Formula  Symmetry  System  Theory  Remark  Result
brannerite-type ZnV2O6  C2/m  Mo on V's site  DD-RSH-CAM  further charges may be stable  ε(+1/0) − Ev 2.82 eV
GeAsSe  Pnna, orthorhombic  P atom occupying a Se lattice site  r²SCAN+rVV10 with HSE06 band edges  -  ε(+1/0) − Ev 0.58 eV; Ec − ε(+1/0) 1.69 eV; ε(0/−1) − Ev 1.06 eV; Ec − ε(0/−1) 1.20 eV
α-quartz SiO2  P3221  C on O's site next to interstitial Na  r²SCAN  C_O–Na_i(+1) is lower with its parts further apart  ε(+1/0) − Ev 2.64 eV
Sr3Ta6Si4O26  P-62m  Ta vacancy  DD-RSH-CAM  further charges may be stable  ε(−1/−5) − Ev 3.49 eV; Ec − ε(−1/−5) 2.88 eV
Al₂SiTe  I4̄2d, tetragonal  B atom occupying a Si lattice site  r²SCAN+rVV10 with HSE06 band edges  -  ε(0/−1) − Ev 0.04 eV; Ec − ε(0/−1) 1.54 eV
Ge2SiAs3  C2/m  Sn on As's site, site 4i at 0.34 0 0.95  r²SCAN+rVV10 with HSE06 band edges  -  ε(0/−1) − Ev 0.04 eV; Ec − ε(0/−1) 1.06 eV
AgRb₂As₃Se₆  P2₁/c, monoclinic  As vacancy defect, site 4e at 0.39 0.16 0.51  r²SCAN+rVV10 with HSE06 band edges  further charges may be stable  ε(+1/−1) − Ev 0.86 eV; Ec − ε(+1/−1) 1.28 eV; ε(−1/−3) − Ev 1.41 eV; Ec − ε(−1/−3) 0.73 eV
ordered Hf₀.₈₇₅Ti₀.₁₂₅O₂  P1, triclinic  Al atom occupying a Hf lattice site, site 1a at 0.01 0.52 0.06  HSE  -  ε(+1/−1) − Ev 1.14 eV; Ec − ε(+1/−1) 3.60 eV
SrBe2N2  I4/mcm  O on N's site  r²SCAN with HSE06 band edges  further charges may be stable  ε(+1/0) − Ev 3.02 eV; Ec − ε(+1/0) 0.04 eV
ThNBr  P4/nmm, tetragonal  H in an interstitial position  r²SCAN+rVV10 with HSE06 band edges  -  ε(+1/−1) − Ev 2.46 eV; Ec − ε(+1/−1) 1.17 eV
SrB₂O₄  Pbcn, orthorhombic  Si atom occupying a B lattice site  r²SCAN with HSE06 band edges  -  ε(+1/−1) − Ev 4.48 eV; Ec − ε(+1/−1) 2.35 eV
GaCd₂AgS₄  I4̄2m, tetragonal  Yb atom occupying a Cd lattice site  HSE  -  ε(+1/0) − Ev 1.08 eV; Ec − ε(+1/0) 1.02 eV
spinel In₂ZnO₄  Fd3̄m, cubic  Mn atom occupying a Zn lattice site  r²SCAN with HSE06 band edges  further charges may be stable; Its formation energy is below zero at every Fermi level, so either the crystal takes up this defect in bulk, or a competing phase that would limit it isn't listed  ε(+3/+2) − Ev 0.99 eV; Ec − ε(+3/+2) 1.96 eV; ε(+2/+1) − Ev 1.18 eV; Ec − ε(+2/+1) 1.78 eV; ε(+1/0) − Ev 1.58 eV; Ec − ε(+1/0) 1.37 eV
hafnium-oxygen glass (33.3 at.% Hf and 66.7 at.% O)  -  Ga atom occupying a Hf site, mean over sites  HSE  this method failed its lab check; a learned potential made the glass  ε(0/−1) − Ev 1.05 eV; Ec − ε(0/−1) 4.57 eV; ε(−1/−2) − Ev 5.17 eV; Ec − ε(−1/−2) 0.45 eV; ε(−2/−3) − Ev 3.88 eV; Ec − ε(−2/−3) 1.74 eV
Al₂GeSe  I4̄2d, tetragonal  Se on the Al site  r²SCAN with HSE06 band edges  further charges may be stable  ε(0/−1) − Ev 0.85 eV; Ec − ε(0/−1) 0.96 eV
orthorhombic Ba₂SiO₄  -  Si vacancy defect  r²SCAN with HSE06 band edges  further charges may be stable  ε(+3/+2) − Ev 0.57 eV; Ec − ε(+3/+2) 5.85 eV; ε(+2/+1) − Ev 1.78 eV; Ec − ε(+2/+1) 4.64 eV; ε(+1/0) − Ev 2.07 eV; Ec − ε(+1/0) 4.35 eV
orthorhombic TiLa₂O₅  -  H in an interstitial position  r²SCAN with HSE06 band edges  -  ε(+1/−1) − Ev 3.32 eV; Ec − ε(+1/−1) 1.81 eV
chalcopyrite AlAgSe₂  I4̄2d, tetragonal  Se vacancy defect  r²SCAN with HSE06 band edges  -  ε(+2/0) − Ev 0.77 eV; Ec − ε(+2/0) 1.53 eV; ε(0/−1) − Ev 1.92 eV; Ec − ε(0/−1) 0.38 eV
ordered In₀.₅Ga₁.₅O₃  Cm, monoclinic  F atom occupying an O lattice site, site 2a at 0.99 0 0.68  HSE  The perfect crystal gains by a distortion that a defect or a carrier set off in another calculation, so it is probably unstable at 0 K, and these numbers are for the undistorted form  ε(+1/0) − Ev 3.33 eV; Ec − ε(+1/0) 0.02 eV
zinc-blende GaN  F-43m  N on Ga's site  DD-RSH-CAM  -  ε(0/−1) − Ev 2.51 eV; Ec − ε(0/−1) 0.91 eV
ZnSrO₂  Pnma, orthorhombic  N atom occupying an O lattice site, site 4c at 0.26 0.25 0.46  r²SCAN with HSE06 band edges  -  ε(+1/0) − Ev 0.87 eV; Ec − ε(+1/0) 2.98 eV; ε(0/−1) − Ev 2.12 eV; Ec − ε(0/−1) 1.73 eV
KHfS2F  P21/m  Nb on Hf's site  HSE  -  ε(+1/0) − Ev 1.52 eV; Ec − ε(+1/0) 1.23 eV; ε(0/−1) − Ev 2.43 eV; Ec − ε(0/−1) 0.32 eV
BaSrO2  R-3m  O vacancy  HSE  further charges may be stable  ε(+2/+1) − Ev 2.55 eV; Ec − ε(+2/+1) 1.45 eV
W₂InAgO₈  P2/c, monoclinic  O vacancy defect, site 4g at 0.15 0.13 0.62  DD-RSH-CAM  -  ε(+2/+1) − Ev 2.39 eV; Ec − ε(+2/+1) 2.32 eV
2H-WTe₂  P6₃/mmc, hexagonal  Te vacancy defect  r²SCAN+rVV10 with HSE06 band edges  -  ε(0/−1) − Ev 1.05 eV; Ec − ε(0/−1) 0.19 eV
Hg3CdS4  Pmn21  S on Cd's site  r²SCAN+rVV10 with HSE06 band edges  further charges may be stable  ε(+2/+1) − Ev 0.33 eV; Ec − ε(+2/+1) 0.56 eV; ε(+1/0) − Ev 0.60 eV; Ec − ε(+1/0) 0.29 eV
sapphire (Al₂O₃)  -  Zr atom occupying an Al lattice site adjacent to a C atom occupying an Al lattice site  HSE  C_Al–Zr_Al(0) has rearranged away from the named sites; C_Al–Zr_Al(-2) has rearranged away from the named sites; the host may rearrange around C_Al–Zr_Al(-2)  ε(0/−2) − Ev 5.77 eV; Ec − ε(0/−2) 2.33 eV
anorthite (Al₂CaSi₂O₈)  P1̄, triclinic  Al on the Si site, site 2i at 0.4 0.76 0.45  DD-RSH-CAM  -  ε(+1/0) − Ev 1.93 eV; Ec − ε(+1/0) 7.54 eV; ε(0/−1) − Ev 3.00 eV; Ec − ε(0/−1) 6.48 eV
Ge-I  -  H in an interstitial position  r²SCAN with HSE06 band edges  -  ε(+1/−1) − Ev 0.40 eV; Ec − ε(+1/−1) 0.37 eV
MgAg₂GeS₄  I4̄, tetragonal  F atom occupying a S lattice site  r²SCAN with HSE06 band edges  further charges may be stable  ε(+1/−1) − Ev 1.56 eV; Ec − ε(+1/−1) 0.86 eV
GaZn₂AgO₄  I4̄2m, tetragonal  Si atom occupying a Ga lattice site  HSE  further charges may be stable  ε(+1/0) − Ev 1.62 eV; Ec − ε(+1/0) 0.03 eV
BeO  P42/mnm  F on O's site  DD-RSH-CAM  -  ε(+1/−1) − Ev 8.90 eV; Ec − ε(+1/−1) 2.44 eV